Simulation summary

r²SCAN run on NaWB3O8 (space group P1) finished: volume of the unit cell (Z = 1) = 166.7 Å³
r2SCAN+rVV10 run on HgS5 (space group P-4b2) finished: conventional cell volume (Z = 4) = 700.3 Å³
PBEsol run on MnAg2N2 (space group P-3m1) finished: cell volume = 57.64 Å³, number of atoms in the cell = 5
r²SCAN run on LuLi4NaSi2O8 (space group Pbcm) finished: volume of the unit cell (64 atoms) = 664.3 Å³
MACE-MPA-0 (machine-learned potential) run on HfOSe (space group P4/nmm) finished: unit cell volume = 87.58 Å³, number of formula units Z = 2
HSE06 run on Ba5Ta4O15 (space group P63mc) finished: unit cell volume = 700.3 Å³, number of atoms in the cell = 48
PET-OMAD-S (machine-learned potential) run on Ti4N (space group Cmmm) finished: unit cell volume (Z = 2) = 141.1 Å³
r²SCAN run on ZnLa3 (space group P4/mmm) finished: unit cell volume = 129.7 Å³, number of atoms in the cell = 4, volume per atom = 32.42 Å³
r²SCAN run on Ni5In3 (space group Cmmm) finished: volume of the unit cell (Z = 2) = 222.5 Å³
PBEsol run on Zn2HfBa (space group P4/mmm) finished: conventional cell volume = 90.38 Å³, number of atoms in the cell = 4
r²SCAN run on ZrSiN2O (space group P21) finished: unit cell volume = 156.9 Å³, number of atoms in the cell = 10, volume per atom = 15.69 Å³
PET-OMat-S (machine-learned potential) run on Zn2NiH4 (space group Cmmm) finished: cell volume (Z = 4) = 229.9 Å³
PET-OMAD-S (machine-learned potential) run on In3AlNSb3 (space group Pmm2) finished: cell volume = 218.7 Å³, number of formula units Z = 1, volume per atom = 27.34 Å³
r²SCAN run on Tl4UO2(CO3)3 (space group C2/c) finished: cell volume = 1269 Å³, number of atoms in the cell = 76, volume per atom = 16.70 Å³
r²SCAN run on Pd (space group Fm-3m) finished: cell volume = 60.31 Å³, number of atoms in the cell = 4, volume per atom = 15.08 Å³
PET-OMat-S (machine-learned potential) run on Hf4Pt4AlInSb2 (space group I-4) finished: unit cell volume = 507.8 Å³, number of formula units Z = 2